r2SCAN gives Ca3Sn2O7 (space group Cmc2_1) (remark: signs depend on the cell's orientation) a second-harmonic coefficient (d32) of -0.48 pm/V, a second-harmonic coefficient (d33) of 0.40 pm/V and a second-harmonic coefficient (d31) of -0.12 pm/V.
r2SCAN gives zinc oxide (space group P6_3mc) (remark: signs depend on the cell's orientation) a second-harmonic coefficient (d33) of -24.1 pm/V and a second-harmonic coefficient (d31) of 11.2 pm/V.
r2SCAN predicts that defect chalcopyrite mercury thiogallate (space group I-4) (remark: signs depend on the cell's orientation) has a second-harmonic coefficient (d14) of 25.6 pm/V and a second-harmonic coefficient (d31) of -5.08 pm/V.
r2SCAN gives MgZn2Te3 (space group Cc) (remark: signs depend on the cell's orientation) a second-harmonic coefficient (d33) of -40.3 pm/V, a second-harmonic coefficient (d12) of -26.9 pm/V, a second-harmonic coefficient (d11) of 26.9 pm/V, a second-harmonic coefficient (d32) of 19.4 pm/V, a second-harmonic coefficient (d31) of 18.7 pm/V and a second-harmonic coefficient (d13) of -0.17 pm/V.
r2SCAN predicts that CdC2H3PO3·H2O (space group Pmn2_1) (remark: signs depend on the cell's orientation) has a second-harmonic coefficient (d33) of -1.03 pm/V, a second-harmonic coefficient (d32) of 0.32 pm/V and a second-harmonic coefficient (d31) of 0.21 pm/V.
r2SCAN predicts that SrMgH4 (space group Cmc2_1) (remark: signs depend on the cell's orientation) has a second-harmonic coefficient (d33) of 3.87 pm/V, a second-harmonic coefficient (d32) of 0.29 pm/V and a second-harmonic coefficient (d31) of -0.11 pm/V.
r2SCAN gives lithium strontium phosphate (space group P6_1) (remark: signs depend on the cell's orientation) a second-harmonic coefficient (d33) of -0.94 pm/V and a second-harmonic coefficient (d31) of 0.24 pm/V.
r2SCAN predicts that Hg3AsS4Br (space group P6_3mc) (remark: signs depend on the cell's orientation) has a second-harmonic coefficient (d33) of -4.35 pm/V and a second-harmonic coefficient (d31) of -3.86 pm/V.
r2SCAN predicts that Ba3CrO6 (space group Cmc2_1) (remark: signs depend on the cell's orientation) has a second-harmonic coefficient (d33) of -38.8 pm/V, a second-harmonic coefficient (d31) of 19.2 pm/V and a second-harmonic coefficient (d32) of 2.21 pm/V.
r2SCAN predicts that CuGeON (space group Pmc2_1) (remark: signs depend on the cell's orientation) has a second-harmonic coefficient (d33) of 8.19 pm/V, a second-harmonic coefficient (d32) of -3.83 pm/V and a second-harmonic coefficient (d31) of -2.48 pm/V.
r2SCAN predicts that silicon monotelluride (space group Cmc2_1) (remark: signs depend on the cell's orientation) has a second-harmonic coefficient (d33) of -555 pm/V, a second-harmonic coefficient (d32) of -93.5 pm/V and a second-harmonic coefficient (d31) of -50.8 pm/V.
r2SCAN predicts that ordered Ga0.25Al0.75Sb (space group P-43m) (remark: signs depend on the cell's orientation) has a second-harmonic coefficient (d14) of 108 pm/V.